Simulation summary

With r2SCAN+rVV10, we obtain for Tl4Dy3ScS8 (R-3m) a unit cell volume (hexagonal axes, 48 atoms) of 1198 Å³. Calculations on NiIn2SnBi (P3m1) with HSE06 yield a unit cell volume of 123.3 Å³ and a number of atoms in the cell of 5. Calculations on Ta2Sn3Te10 (P-3m1) with BEEF-vdW yield a unit cell volume of 485.9 Å³, a number of atoms in the cell of 15 and a volume per atom of 32.39 Å³. Calculations on Sc4RhZn (F-43m) with r2SCAN yield a unit cell volume of 1932 Å³, a number of atoms in the cell of 96 and a volume per atom of 20.12 Å³. With r2SCAN, we obtain for Hf2Mn4Zn3C3 (C2/c) a unit cell volume of 600.5 Å³, a number of formula units Z of 4 and a volume per atom of 12.51 Å³. With r2SCAN+rVV10, we obtain for Na2UGeSe4 (P2/m) a unit cell volume of 199.7 Å³ and a number of atoms in the cell of 8. With rev-vdW-DF2, we obtain for BiSbSe2Te (P2/m) a unit cell volume of 298.7 Å³ and a number of atoms in the cell of 10. With PBE, we obtain for V2CrTa3C6 (P-6) a unit cell volume of 131.8 Å³ and a number of formula units Z of 1. With PBE, we obtain for ZrTi2Cr2N5 (R3m) a unit cell volume (hexagonal axes, 30 atoms) of 293.1 Å³. Calculations on Hg3Li (P63/mmc) with SevenNet-0 (machine-learned potential) yield a unit cell volume (8 atoms) of 184.4 Å³ and a volume per atom of 23.04 Å³. Calculations on HP3-silicon disulfide with LDA yield a unit cell volume of 248.6 Å³, a number of atoms in the cell of 12 and a volume per atom of 20.72 Å³. Calculations on Ni3Zn3Pb (Cmcm) with r2SCAN yield a unit cell volume (Z = 4) of 402.9 Å³ and a volume per atom of 14.39 Å³. Calculations on FrLiHgTe2 (I-4m2) with HSE06 yield a unit cell volume (Z = 2) of 351.2 Å³. Calculations on NbNS (Pmmn) with r2SCAN+rVV10 yield a unit cell volume (6 atoms) of 103.7 Å³. With r2SCAN, we obtain for SrTiBr6 (R-3m) a unit cell volume (hexagonal axes, Z = 3) of 987.2 Å³ and a volume per atom of 41.14 Å³. Calculations on Y2Zn3Al (Fmmm) with r2SCAN yield a unit cell volume of 978.2 Å³ and a number of formula units Z of 8.